| Formula | Space group | Method | Remark | Result |
|---|---|---|---|---|
| AuBiSe2 | R-3m, no. 166 | r2SCAN shifted to the HSE06 gap with spin–orbit coupling | - | calculated absorption onset relative to the band gap 0.64 eV; direct absorption onset at α = 10 μm⁻¹ 1.80 eV; α_dir(589 nm) 21 per μm; limiting efficiency of a 0.5-micrometre-thick solar cell based on the direct absorption spectrum 12.7 % |
| ThAg2Br8 | C2/m, no. 12 | r2SCAN+rVV10 shifted to the HSE06 gap | - | calculated absorption onset relative to the band gap 0.00 eV; direct absorption onset at α = 10 μm⁻¹ 2.97 eV; α_dir(589 nm) 0.00 per μm; limiting efficiency of a 0.5-micrometre-thick solar cell based on the direct absorption spectrum 8.4 % |
| CsTlSe2H2 | I4/m, no. 87 | r2SCAN+rVV10 shifted to the HSE06 gap | - | calculated absorption onset relative to the band gap 0.29 eV; direct absorption onset at α = 10 μm⁻¹ 3.38 eV; α_dir(589 nm) 0.00 per μm; limiting efficiency of a 0.5-micrometre-thick solar cell based on the direct absorption spectrum 7.0 % |
| PtSiSb | Pbca, no. 61 | r2SCAN shifted to the HSE06 gap | - | calculated absorption onset relative to the band gap 0.58 eV; direct absorption onset at α = 10 μm⁻¹ 1.22 eV; α_dir(589 nm) 45 per μm; limiting efficiency of a 0.5-micrometre-thick solar cell based on the direct absorption spectrum 6.8 % |
| Li2FeSnO4 | C2/c | r2SCAN+U shifted to the HSE06 gap | - | calculated absorption onset relative to the band gap 1.14 eV; direct absorption onset at α = 10 μm⁻¹ 4.73 eV; α_dir(589 nm) 0.00 per μm; limiting efficiency of a 0.5-micrometre-thick solar cell based on the direct absorption spectrum 5.3 % |
| Ca4PNBr2 | P2/m, no. 10 | r2SCAN shifted to the HSE06 gap | - | calculated absorption onset relative to the band gap 0.11 eV; direct absorption onset at α = 10 μm⁻¹ 3.18 eV; α_dir(589 nm) 0.00 per μm; limiting efficiency of a 0.5-micrometre-thick solar cell based on the direct absorption spectrum 15.7 % |
| RuCuLaBaO6 | P1, no. 1 | r2SCAN shifted to the HSE06 gap | - | calculated absorption onset relative to the band gap 0.06 eV; direct absorption onset at α = 10 μm⁻¹ 2.73 eV; α_dir(589 nm) 0.00 per μm; limiting efficiency of a 0.5-micrometre-thick solar cell based on the direct absorption spectrum 11.1 % |
| OsPS | P21/c, no. 14 | r2SCAN shifted to the HSE06 gap | - | calculated absorption onset relative to the band gap 0.39 eV; direct absorption onset at α = 10 μm⁻¹ 2.17 eV; α_dir(589 nm) 6.1 per μm; limiting efficiency of a 0.5-micrometre-thick solar cell based on the direct absorption spectrum 16.7 % |
| AcTlK2O4 | P2/m, no. 10 | r2SCAN shifted to the HSE06 gap | - | calculated absorption onset relative to the band gap 0.53 eV; direct absorption onset at α = 10 μm⁻¹ 3.53 eV; α_dir(589 nm) 0.00 per μm; limiting efficiency of a 0.5-micrometre-thick solar cell based on the direct absorption spectrum 9.7 % |
| CsAcPtO3 | C2/m | r2SCAN shifted to the HSE06 gap | - | calculated absorption onset relative to the band gap 1.24 eV; direct absorption onset at α = 10 μm⁻¹ 3.49 eV; α_dir(589 nm) 0.00 per μm; limiting efficiency of a 0.5-micrometre-thick solar cell based on the direct absorption spectrum 3.1 % |
| clinopyroxene FeCaGe2O6 | - | r2SCAN+U shifted to the HSE06 gap | - | calculated absorption onset relative to the band gap 1.70 eV; direct absorption onset at α = 10 μm⁻¹ 5.08 eV; α_dir(589 nm) 0.00 per μm; limiting efficiency of a 0.5-micrometre-thick solar cell based on the direct absorption spectrum 2.8 % |
| Ag5LiBr2Cl4 | Amm2, no. 38 | r2SCAN+rVV10 shifted to the HSE06 gap | - | calculated absorption onset relative to the band gap 0.50 eV; direct absorption onset at α = 10 μm⁻¹ 4.68 eV; α_dir(589 nm) 0.00 per μm; limiting efficiency of a 0.5-micrometre-thick solar cell based on the direct absorption spectrum 4.2 % |
| Ac4LaN5 | I4, no. 79 | r2SCAN shifted to the HSE06 gap | - | calculated absorption onset relative to the band gap 0.33 eV; direct absorption onset at α = 10 μm⁻¹ 2.74 eV; α_dir(589 nm) 3.6 per μm; limiting efficiency of a 0.5-micrometre-thick solar cell based on the direct absorption spectrum 18.9 % |
| IrLa6O12 | R-3, no. 148 | r2SCAN shifted to the HSE06 gap | - | calculated absorption onset relative to the band gap 0.04 eV; direct absorption onset at α = 10 μm⁻¹ 2.94 eV; α_dir(589 nm) 0.00 per μm; limiting efficiency of a 0.5-micrometre-thick solar cell based on the direct absorption spectrum 11.8 % |
| Bi2ErO4I | P4/mmm, no. 123 | r2SCAN shifted to the HSE06 gap | 4f levels left out | calculated absorption onset relative to the band gap 0.55 eV; direct absorption onset at α = 10 μm⁻¹ 3.60 eV; α_dir(589 nm) 0.00 per μm; limiting efficiency of a 0.5-micrometre-thick solar cell based on the direct absorption spectrum 5.9 % |
| TeSe2 | R-3m, no. 166 | r2SCAN+rVV10 shifted to the HSE06 gap | - | calculated absorption onset relative to the band gap 0.45 eV; direct absorption onset at α = 10 μm⁻¹ 1.24 eV; α_dir(589 nm) 52 per μm; limiting efficiency of a 0.5-micrometre-thick solar cell based on the direct absorption spectrum 7.2 % |
| Mg2NaKSb2 | P4mm, no. 99 | r2SCAN+rVV10 shifted to the HSE06 gap | - | calculated absorption onset relative to the band gap 0.08 eV; direct absorption onset at α = 10 μm⁻¹ 2.82 eV; α_dir(589 nm) 2.2 per μm; limiting efficiency of a 0.5-micrometre-thick solar cell based on the direct absorption spectrum 25.3 % |
| WNaRbS4 | P21/m, no. 11 | r2SCAN+rVV10 shifted to the HSE06 gap | - | calculated absorption onset relative to the band gap 0.28 eV; direct absorption onset at α = 10 μm⁻¹ 3.07 eV; α_dir(589 nm) 0.00 per μm; limiting efficiency of a 0.5-micrometre-thick solar cell based on the direct absorption spectrum 5.4 % |
| ScCsSe4 | P4/nbm, no. 125 | r2SCAN+rVV10 shifted to the HSE06 gap | - | calculated absorption onset relative to the band gap 1.33 eV; direct absorption onset at α = 10 μm⁻¹ 2.38 eV; α_dir(589 nm) 0.023 per μm; limiting efficiency of a 0.5-micrometre-thick solar cell based on the direct absorption spectrum 5.5 % |
| AgRuS2O8 | C2/m, no. 12 | r2SCAN shifted to the HSE06 gap | - | calculated absorption onset relative to the band gap 0.37 eV; direct absorption onset at α = 10 μm⁻¹ 3.15 eV; α_dir(589 nm) 0.00 per μm; limiting efficiency of a 0.5-micrometre-thick solar cell based on the direct absorption spectrum 6.0 % |
| LaBeTiN3 | P21/m | r2SCAN shifted to the HSE06 gap | - | calculated absorption onset relative to the band gap 0.22 eV; direct absorption onset at α = 10 μm⁻¹ 2.04 eV; α_dir(589 nm) 11 per μm; limiting efficiency of a 0.5-micrometre-thick solar cell based on the direct absorption spectrum 26.4 % |
| InZn2AgS4 | I-42m, no. 121 | r2SCAN shifted to the HSE06 gap | - | calculated absorption onset relative to the band gap 0.04 eV; direct absorption onset at α = 10 μm⁻¹ 3.46 eV; α_dir(589 nm) 0.00 per μm; limiting efficiency of a 0.5-micrometre-thick solar cell based on the direct absorption spectrum 17.4 % |
| Cr3CsS3 | P63/m, no. 176 | r2SCAN shifted to the HSE06 gap | - | calculated absorption onset relative to the band gap 0.01 eV; direct absorption onset at α = 10 μm⁻¹ 2.16 eV; limiting efficiency of a 0.5-micrometre-thick solar cell based on the direct absorption spectrum 25.2 % |
| CeFeCl6 | C2/m | r2SCAN+U+rVV10 shifted to the HSE06 gap | - | calculated absorption onset relative to the band gap 0.21 eV; direct absorption onset at α = 10 μm⁻¹ 1.98 eV; α_dir(589 nm) 1.3 per μm; limiting efficiency of a 0.5-micrometre-thick solar cell based on the direct absorption spectrum 22.0 % |